Calculated properties

GGA-PBEsol run on RbCaSbI6 [P312] finished: lowest Γ-point phonon frequency excluding acoustic modes (imaginary reported as negative) = 11.28 cm⁻¹, mean electronic dielectric constant ε∞ = 4.158, direction-averaged n(0) = 2.039, ne − no = -0.182
GGA-PBEsol run on ordered Sn0.5Si3.5C [Cm], (001) plane strained biaxially by +1.6%, remaining dimensions unchanged finished: average DOS within approximately ±0.2 eV of the Fermi level = 0.057 states/eV per atom, energy difference ΔE with respect to the unstrained lattice = 6.787 meV per atom, direction-averaged in-plane stress σip (positive for tension) = 3.954 GPa
r²SCAN run on Y4C5 [Pbam] finished: CIELAB lightness L* = 62, CIE 1976 a* coordinate = 0.00, color parameter b* = 1, CIELAB chroma C* = 1
r²SCAN run on CoIr [R-3m] finished: largest magnetic moment from the spin density integrated over an atomic sphere = 2.01 Bohr magnetons
r²SCAN run on Nb2Ru3Sn [Cmmm] finished: ΔHf = -0.2 eV/atom
r²SCAN run on Mn5NiRh4 [P4/mmm] finished: total magnetic moment per atom = 2.2 μB/atom
r2SCAN+rVV10 run on Cu3(SeO3)2F2 [C2/m] (remark: elastically unstable) finished: elastic stiffness C44 = 4.0 GPa, elastic stiffness C55 = 37.5 GPa, elastic stiffness C66 = -8.0 GPa, elastic stiffness C15 = -14.1 GPa, elastic stiffness C25 = -2.5 GPa, elastic stiffness C35 = -10.5 GPa
r²SCAN run on Hf6FeZn5 [Immm] finished: Vzz at the Fe nucleus = -0.68 ×10²¹ V/m², asymmetry parameter of the electric field gradient at Fe = 0.37
r2SCAN+rVV10 run on LiTl (110) on lanthanum hafnate (110) finished: smallest cross-interface atomic separation = 1.85 angstrom, interface dipole barrier = 1.16 eV
r2SCAN with HSE06 band edges run on Mg2ZnO3 [Cmc21], H interstitial defect (H_i), at the chemical potential limit most favorable to the defect finished: defect formation energy ΔHD,q (q = +1, EF = EV) = -1.24 eV, defect formation energy ΔHD,q (q = -1, EF = EV) = 6.37 eV
r²SCAN run on Fe6Al2B [Fm-3m] finished: logarithmic volume derivative of the magnetic moment = 0.79, bulk modulus B = 159 GPa
r2SCAN+rVV10 run on MnSn4Te5 [I4] finished: ratio of bulk to shear moduli (K/G) = 1.58, vl = 3.49 km s⁻¹, transverse sound velocity = 2.05 km s⁻¹, average speed of sound = 2.27 km s⁻¹, Debye temperature = 217 K, lower limit of lattice thermal conductivity = 0.43 W/mK
HSE06 run on Cu2BeO4 [Fd-3m] finished: calculated Eg = 1.8 eV
r²SCAN run on ZrMn2Ti3Nb3Au3 [Cmm2] finished: average DOS within approximately ±0.4 eV of the Fermi level = 0.856 states/eV per atom, near-EF spin polarization = -2.21 %, Γ-point frequency of the computational cell's topmost phonon branch = 247.3 cm⁻¹, largest on-site spin moment = 3.729 Bohr magnetons, ΔH_mix relative to MnTiNbAu (P4mm) and ZrTiNbAu (P4mm) = 34.68 meV per atom
r2SCAN + SOC run on lithium iron nitride [Ibam] finished: magnetocrystalline anisotropy constant = 0.0085 MJ/m³, magneto-crystalline anisotropy energy E_MCA = 0.0029 meV per magnetic atom
r2SCAN + SOC run on Cu2Ga2Te3S [C2] (remark: The undoped crystal's own electrons and holes change the coefficient by 10 μV/K or more up to 10¹⁸ per cm³ at 900 K, and the second set's often at heavier doping and lower temperature too. Those values hang on the gap, and on giving electrons and holes the same relaxation time. r2SCAN usually makes a gap too narrow. HSE06 gives these bands a gap of 1.36 eV) finished: σ/τ (undoped, 600 K) = 0.0023 ×10¹⁸ per Ω m s, σ/τ (undoped, 900 K) = 0.053 ×10¹⁸ per Ω m s
r²SCAN run on Ti6CN2 [P42/mnm], (001) face, film 4.6 angstroms in thickness finished: surface energy σ = 2.8 J m-2
HSE06 run on Ag2InBSe4 [I-4], (110) face, Se termination above AgIn, from the bulk band edges finished: CBM depth below vacuum = 4.4 eV
r2SCAN+rVV10 shifted to the HSE06 gap run on Cd2ZnSe2S [Cmc21] finished: a-axis refractive index at 589 nm = 2.71, RI at 589 nm (along b) = 2.71, refractive index along the c axis at 589 nm = 2.66
r²SCAN run on ZrGeAs [Pnma] finished: mean interband ε″ (800–2500 nm) = 20
r2SCAN+rVV10 run on NaHgAs7O18 [R3m] finished: total magnetic moment per atom = 0.0 μB/atom
r2SCAN with HSE06's shift run on a-B0.6N0.33H0.07 (density 2.142 g/cm³) (remark: a learned potential made the glass; this method failed a lab check: refractive index) finished: refractive index n at λ = 633 nm = 2.418
r2SCAN+rVV10 run on P63/mmc Cr2AlC(0001) on Pm-3n W(110) finished: interfacial work of separation = 5.49 J m-2, smallest cross-interface atomic separation = 2.49 angstrom, V_CPD = -0.152 eV
r2SCAN shifted to the HSE06 gap run on RbBaPuO4 [I4mm] finished: refractive index n (λ → ∞) = 1.94, high-frequency relative permittivity = 3.78, n at 589 nm = 2.00, long-wavelength birefringence = 0.135, birefringence Δn at 589 nm = 0.143, Abbe number Vd = 21
r²SCAN run on lithium boron nitride [P42/mnm] finished: strongest IR peak position = 1724 cm⁻¹, integrated intensity of the strongest infrared absorption band = 1989 km/mol, total intensity of the IR-active modes = 4314 km/mol, highest longitudinal-optic (LO) polar mode frequency = 1797 cm⁻¹
HSE06 run on WRu2Zn [P4/mmm] finished: mean atomic volume = 14 Å³/atom
r²SCAN run on Ni2PtGa [P4/mmm] finished: ΔHf = -0.4 eV/atom
r2SCAN+rVV10 run on gallium selenide [C2/m], for T = 600 K finished: a-axis lattice thermal conductivity of a single 100 nm grain = 0.89 W/mK, phonon thermal conductivity in the b direction inside one 100 nm grain = 5.0 W/mK, κL ∥ c (within one 100 nm grain) = 1.2 W/mK
r2SCAN+D4 run on LaCuOS [P4/nmm] finished: ΔHf = -2.3 eV/atom
r2SCAN+rVV10 run on C6H6LaNO8S [P-1] finished: elastic stiffness C45 = -4.9 GPa, elastic stiffness C46 = 0.9 GPa, elastic stiffness C56 = 0.3 GPa
r2SCAN+rVV10 run on CsNdCdTe3 [Cmcm] finished: CBM effective mass = 0.59 mₑ
MACE-MPA-0 (machine-learned potential) run on Sr2ZrSnO6 [C2/m] finished: lowest Γ-point phonon frequency excluding acoustic modes (imaginary reported as negative) = 74.76 cm⁻¹